First-principles data

rhombohedral MgPtSc2O6 (R-3, rhombohedral) was studied in r2SCAN, where its 1D u_rms(Mg) at 0 K equals 0.049 Å, its 1D u_rms(Pt) at 0 K equals 0.025 Å, its 1D u_rms(Sc) at 0 K equals 0.041 Å and its 1D u_rms(O) at 0 K equals 0.053 Å.
monoclinic trivanadium heptoxide (C2/c, monoclinic) was studied in r2SCAN+U, where its 1D u_rms(V) at 0 K equals 0.038 Å and its 1D u_rms(O) at 0 K equals 0.061 Å.
Na2SnTeO6 (P21/c) was studied in r2SCAN, where its 1D u_rms(Na) at 0 K equals 0.062 Å, its 1D u_rms(Sn) at 0 K equals 0.029 Å, its 1D u_rms(Te) at 0 K equals 0.026 Å and its 1D u_rms(O) at 0 K equals 0.057 Å.
tetragonal spinel zinc germanate was studied in r2SCAN, where its 1D u_rms(Zn) at 0 K equals 0.040 Å, its 1D u_rms(Ge) at 0 K equals 0.033 Å and its 1D u_rms(O) at 0 K equals 0.051 Å.
Within r2SCAN, orthorhombic cesium difluorophosphate (Pnma, orthorhombic) is found to have a 1D u_rms(Cs) at 0 K of 0.051 Å, a 1D u_rms(P) at 0 K of 0.058 Å, a 1D u_rms(O) at 0 K of 0.082 Å and a 1D u_rms(F) at 0 K of 0.093 Å.
Within r2SCAN+rVV10, monoclinic Sr2Mg2Sb3 (C2/m, monoclinic) is found to have a 1D u_rms(Sr) at 0 K of 0.046 Å, a 1D u_rms(Mg) at 0 K of 0.061 Å and a 1D u_rms(Sb) at 0 K of 0.040 Å.
monoclinic Sr2Cu(PO4)2 (C2/m, monoclinic) was studied in r2SCAN, where its 1D u_rms(Sr) at 0 K equals 0.041 Å, its 1D u_rms(Cu) at 0 K equals 0.041 Å, its 1D u_rms(P) at 0 K equals 0.041 Å and its 1D u_rms(O) at 0 K equals 0.060 Å.
Within r2SCAN, normal spinel magnesium orthostannate is found to have a 1D u_rms(Mg) at 0 K of 0.048 Å, a 1D u_rms(Sn) at 0 K of 0.031 Å and a 1D u_rms(O) at 0 K of 0.053 Å.
Within r2SCAN, 2H-gallium(III) phosphide is found to have a 1D u_rms(Ga) at 0 K of 0.042 Å and a 1D u_rms(P) at 0 K of 0.046 Å.
Within r2SCAN, Cu2MnSiSe4 (Pmn21) is found to have a 1D u_rms(Cu) at 0 K of 0.054 Å, a 1D u_rms(Mn) at 0 K of 0.052 Å, a 1D u_rms(Si) at 0 K of 0.049 Å and a 1D u_rms(Se) at 0 K of 0.043 Å.
tetragonal Sr4BiNTe (I4mm, tetragonal) was studied in r2SCAN+rVV10, where its 1D u_rms(Sr) at 0 K equals 0.046 Å, its 1D u_rms(Bi) at 0 K equals 0.036 Å, its 1D u_rms(N) at 0 K equals 0.063 Å and its 1D u_rms(Te) at 0 K equals 0.042 Å.